Compound, Symmetry, Functional, Result
Ag3Sn, P63/mmc, r2SCAN meta-GGA, cell volume V 151.1 Å³; number of formula units Z 2
α-quartz SiO₂, P3₁21, Vashishta (force field), cell volume V (9 atoms) 113.2 Å³; volume per atom 12.58 Å³
Pb₂P₂O₇, P2₁/c, DFT (PBE), cell volume V (Z = 2) 371.9 Å³; volume per atom 16.90 Å³
CsZnP, P-6m2, HSE06 hybrid DFT, cell volume V (3 atoms) 85.95 Å³
Zr₅Tl, Cmmm, r2SCAN meta-GGA, cell volume V 274.4 Å³; number of formula units Z 2
SrMgGe, Pnma, r²SCAN+rVV10, cell volume V 305.6 Å³; number of formula units Z 4
Ag₃Ge, Pm-3m, DFT (PBEsol), cell volume V 67.09 Å³; number of atoms in the cell 4
CClN, P4/nmm, DFT-LDA, cell volume V 108.7 Å³; number of formula units Z 2